compound	space group	theory	cell volume [Å³]	number of formula units Z
InAl4As3Sb2	C2	hybrid DFT (HSE06)	524.4	2